Simulation summary

We ran PBEsol on monoclinic InGaO3 and found that its conventional cell volume is 247.7 Å³ and its number of formula units Z is 4.
When Zr4MoGa3 [I4/mcm, No. 140] is calculated with HSE12s, the conventional cell volume (32 atoms) is 599.1 Å³.
We ran MACE-MPA-0 (machine-learned potential) on FeZn7 [Fm-3m] and found that its conventional cell volume is 448.8 Å³ and its number of formula units Z is 4.
When TiCoNiAl [P4222, No. 93] is calculated with PBEsol, the conventional cell volume (16 atoms) is 195.8 Å³.
We ran PET-OMat-S (machine-learned potential) on Nb2InC [R3m] and found that its conventional cell volume (hexagonal axes) is 192.4 Å³ and its number of atoms in the cell is 12.
We ran LDA on Y2C electride and found that its conventional cell volume (hexagonal axes, Z = 3) is 195.0 Å³.
When NaAg2NbS4 [I-42m, No. 121] is calculated with SevenNet-l3i5 (machine-learned potential), the conventional cell volume is 408.4 Å³ and the number of atoms in the cell is 16.
When ZnPtAs [F-43m, No. 216] is calculated with SCAN, the conventional cell volume (12 atoms) is 204.8 Å³ and the volume per atom is 17.06 Å³.
We ran PET-OMat-S (machine-learned potential) on HfLi4Zn [F-43m, No. 216] and found that its conventional cell volume (24 atoms) is 386.7 Å³ and its volume per atom is 16.11 Å³.
When NbNi3 [Fmmm, No. 69] is calculated with MACE-MPA-0 (machine-learned potential), the conventional cell volume (Z = 4) is 201.0 Å³.
We ran PBEsol on Ag2AlInW4O16 [P2, No. 3] and found that its conventional cell volume is 286.9 Å³ and its number of formula units Z is 1.
We ran MACE-MPA-0 (machine-learned potential) on Rh3Li2 [R-3m, No. 166] and found that its conventional cell volume (hexagonal axes) is 218.6 Å³, its number of atoms in the cell is 15 and its volume per atom is 14.57 Å³.
When Zn4SSeTe2 [P3m1, No. 156] is calculated with r²SCAN, the conventional cell volume (8 atoms) is 198.4 Å³.
When Na3AsS4 [Pmn21, No. 31] is calculated with PBEsol, the conventional cell volume is 430.1 Å³, the number of formula units Z is 2 and the volume per atom is 26.88 Å³.
When Ca4Se3 [R-3m] is calculated with r²SCAN, the conventional cell volume (hexagonal axes, Z = 3) is 609.0 Å³.
We ran BLYP+D3(BJ) on gamma-Ge3N4 and found that its conventional cell volume (56 atoms) is 586.4 Å³.
We ran PET-OMAD-S (machine-learned potential) on InGa3As4 [Pmm2, No. 25] and found that its conventional cell volume (8 atoms) is 192.2 Å³.
We ran PET-MAD-S 1.6 (machine-learned potential) on KNaAg2Se2 [P-3m1, No. 164] and found that its conventional cell volume (6 atoms) is 149.4 Å³.
We ran PBEsol on AuZn [Pnma] and found that its conventional cell volume (8 atoms) is 129.6 Å³.
We ran r²SCAN on RhSb2 [P21/c] and found that its conventional cell volume is 265.7 Å³ and its number of formula units Z is 4.
When Hg2CdTe3 [I4/mmm, No. 139] is calculated with PBEsol, the conventional cell volume is 325.0 Å³ and the number of formula units Z is 2.
When Pd2AuIn [P4/mmm, No. 123] is calculated with MACE-MPA-0 (machine-learned potential), the conventional cell volume (4 atoms) is 68.61 Å³.
We ran MACE-MPA-0 (machine-learned potential) on SrLa2SnO6 [R3] and found that its conventional cell volume (hexagonal axes) is 487.0 Å³ and its number of atoms in the cell is 30.
When GdEu2VC7 [Cmcm, No. 63] is calculated with PBE+U, the conventional cell volume (44 atoms) is 619.1 Å³.
We ran r²SCAN on KRhSe2 [R3m, No. 160] and found that its conventional cell volume (hexagonal axes, Z = 3) is 276.3 Å³.
We ran HSE06 on HfNb2Mo3 [Amm2, No. 38] and found that its conventional cell volume is 204.8 Å³ and its number of formula units Z is 2.
We ran PET-MAD-S 1.6 (machine-learned potential) on MoW3 [Ama2, No. 40] and found that its conventional cell volume is 257.4 Å³ and its number of formula units Z is 4.
We ran PBEsol on Nb2TaMo [Fm-3m, No. 225] and found that its conventional cell volume is 269.8 Å³, its number of atoms in the cell is 16 and its volume per atom is 16.86 Å³.
We ran PBEsol on AlGaS2Se [Cm, No. 8] and found that its conventional cell volume is 223.6 Å³, its number of formula units Z is 2 and its volume per atom is 22.36 Å³.
We ran SevenNet-l3i5 (machine-learned potential) on WMoN2 [Imm2] and found that its conventional cell volume (16 atoms) is 163.7 Å³.
We ran r²SCAN on Sn5C2Si3 [R3m, No. 160] and found that its conventional cell volume (hexagonal axes) is 696.1 Å³ and its number of formula units Z is 3.
We ran r2SCAN+rVV10 on KAgHgTeSe [Cmc21, No. 36] and found that its conventional cell volume (20 atoms) is 599.8 Å³.